Calculated properties

Cs2KAs [#194] was studied in r2SCAN+rVV10, where its ab-plane hole mass equals 2.2 m0 and its hole effective mass along the c axis equals 1.8 m0.

Li2PdGa [F-43m] was studied in r²SCAN, where its real part of the dielectric function at 633 nm equals -15 and its ε″(633 nm) equals 3.7.

V_F in AgBi4F13 [#82] (site 8g at 0.07 0.36 0.89) was studied in r2SCAN with HSE06 band edges (remark: further charges may be stable), where its zero-phonon energy for hole capture at a centre of charge -1 equals 3.44 eV, its reorganisation energy λ for hole capture by a centre of charge -1 equals 1.56 eV, its mean phonon energy of the q → q + 1 hole-capture transition with q = -1 equals 29 meV, its S (Huang–Rhys, lower bound) for h⁺ capture at q = -1 equals 54.7, its classical barrier height Eb for nonradiative h⁺ capture at q = -1 equals 0.56 eV and its vertical emission energy for radiative hole capture by the -1 state equals 1.88 eV.

Within r2SCAN with HSE06 band edges, As on S's site in Mg4P6N12S [I-43m] (in the growth that favours it most) is found to have a defect formation energy E^f for a mid-gap Fermi level of -0.56 eV.

Hf2Mo3Si [#194] was studied in r²SCAN, where its crystallographic density Dx equals 10.85 g/cc, its signed distance to the hull of all other phases (positive above) equals 88 meV/atom, its atomization energy per atom equals 6.08 eV atom⁻¹ and its total density of states (TDOS) at EF equals 0.70 per eV per atom.

Within r²SCAN, EuZrS3 [#62] is found to have a volume dependence of the magnetic moment, ∂ln m/∂ln V of 0.07 and a bulk modulus (K) of 58.4 GPa.

PdPt3Si2 [#26] was studied in r²SCAN, where its plasma frequency equals 3.31 eV, its Fermi-surface rms average of vF equals 6.10 ×10⁵ m/s, its product of resistivity and mean free path equals 28.7 ×10⁻¹⁶ Ω m², its lowest free-carrier plasma energy equals 2.51 eV, its maximum plasma frequency equals 3.74 eV and its best-axis ρλ equals 22.4 ×10⁻¹⁶ Ω m².

Within r2SCAN+U, AcFePuO6 [#149] is found to have a Fe atomic magnetic moment μ(Fe) of 3.98 μ_B and a Pu atomic magnetic moment μ(Pu) of 2.16 μ_B.